Compound; Space group; Functional; Volume of the unit cell (Z = 2) [Å³]
Y6C2N; C2/m; r2SCAN; 402.1